Computed values

At the DFT-HSE06 level, tetragonal Al<sub>2</sub>InZr in P4/mmm shows a unit-cell volume (Z = 1) of 75.07 Å³.
At the DFT-PBE level, cubic Fe<sub>8</sub>V<sub>8</sub>Hf<sub>6</sub>Si<sub>7</sub> in Fm-3m shows a unit-cell volume of 1650 Å³ and a number of atoms in the cell of 116.
According to MEAM (force field), C15 Co<sub>2</sub>Ti in Fd-3m has a unit-cell volume (24 atoms) of 291.9 Å³.
According to rigid-ion Morse (force field), monoclinic Zn<sub>5</sub>Mg<sub>3</sub>O<sub>8</sub> in C2 has a unit-cell volume of 394.3 Å³, a number of formula units Z of 2 and a volume per atom of 12.32 Å³.
At the DFT-PBEsol level, trigonal Cu<sub>3</sub>Mn<sub>9</sub>CN<sub>2</sub> in P-3m1 shows a unit-cell volume of 157.9 Å³ and a number of formula units Z of 1.
According to r²SCAN+D3(BJ)-ATM, Ti3Te4 in R-3 has a unit-cell volume (hexagonal axes) of 1175 Å³, a number of formula units Z of 6 and a volume per atom of 27.98 Å³.
At the r²SCAN+rVV10 level, orthorhombic Pd<sub>3</sub>Cs<sub>2</sub>S<sub>4</sub> in Fmmm shows a unit-cell volume (36 atoms) of 933.1 Å³ and a volume per atom of 25.92 Å³.
According to DFT-PBEsol, tetragonal In<sub>5</sub>AgSe<sub>8</sub> in P-42m has a unit-cell volume (14 atoms) of 389.8 Å³ and a volume per atom of 27.84 Å³.
At the DFT-r2SCAN level, trigonal CuCo<sub>2</sub>La<sub>6</sub>Ba<sub>3</sub> in P-31m shows a unit-cell volume (Z = 1) of 458.5 Å³.
According to r²SCAN+SOC, tetragonal GaIr<sub>4</sub>La<sub>2</sub>Si<sub>3</sub> in P-4m2 has a unit-cell volume (Z = 1) of 178.2 Å³.
According to HSE12+SOC, monoclinic ScGe<sub>2</sub>SbSe<sub>4</sub>S in Cm has a unit-cell volume of 459.8 Å³ and a number of formula units Z of 2.
According to DFT-HSE06, Cd3S2Se in R3m has a unit-cell volume (hexagonal axes) of 479.3 Å³ and a number of formula units Z of 3.
At the DFT-PBEsol level, NiSbSn in R-3m shows a unit-cell volume (hexagonal axes, Z = 6) of 368.3 Å³ and a volume per atom of 20.46 Å³.
According to DFT-r2SCAN, trigonal AuInSb<sub>2</sub> in P3m1 has a unit-cell volume of 126.7 Å³ and a number of formula units Z of 1.
According to r²SCAN+rVV10, tetragonal Pd<sub>2</sub>SeI<sub>2</sub> in I-4m2 has a unit-cell volume of 281.8 Å³, a number of formula units Z of 2 and a volume per atom of 28.18 Å³.
At the SevenNet-l3i5 (machine-learned potential) level, orthorhombic Pt<sub>5</sub>PdFe<sub>2</sub> in Fmmm shows a unit-cell volume of 474.1 Å³, a number of formula units Z of 4 and a volume per atom of 14.82 Å³.